1. Rb6Si10O23 (Amm2), (100) surface: DFT-r2SCAN γ_surf 0.86 J m-2
2. Sr2Pt (Fm-3m), (110) surface: r2SCAN+rVV10 γ_surf 0.70 J m-2
3. Fe5Si2B (I4/mcm), (112) surface: DFT-r2SCAN γ_surf 1.99 J m-2
4. Mn8InSn3S16 (Pmmm), (121) surface: DFT-r2SCAN (remark: perhaps lowered by a distortion) γ_surf 0.57 J m-2
5. β-GeTe, (100) surface: DFT-r2SCAN γ_surf 0.20 J m-2
6. Sr15HgCo8Nb8O48 (I-4), (110) surface, spin-restricted: r2SCAN+U γ_surf 1.33 J m-2
7. ZnIn2SiP4 (I-42m), (211) surface: r2SCAN+rVV10 γ_surf 1.01 J m-2
8. Ta4Mo (I4/m), (100) surface, 18.2 Å thin film: EAM (force field) γ_surf 2.39 J m-2